Simulation summary

compound, space group, case, method, remark, result
CrFe₄Pt, F-43m, -, HSE06, -, density of states within about 0.2 eV of the Fermi level 0.241 states/eV per atom; spin polarisation near the Fermi level 9.85 %; shear modulus (Hill average) 76.83 GPa; Young's modulus (Hill average) 196.3 GPa; elastic constant C11 254.7 GPa; elastic constant C12 93.26 GPa
CaPdAlSi₂, I-4m2, -, PBEsol, -, density of states within about 0.2 eV of the Fermi level 0.219 states/eV per atom
Ti₂In₅, -, "thin (100)-oriented layer, ~10 Å thick, outermost In replaced by Cd", PBEsol, doubtful, density of states within about 0.2 eV of the Fermi level 0.961 states/eV per atom
Y₂IrSi, Amm2, -, HSE06, -, density of states within about 0.2 eV of the Fermi level 0.518 states/eV per atom; mean Fermi velocity 3.887 10⁵ m/s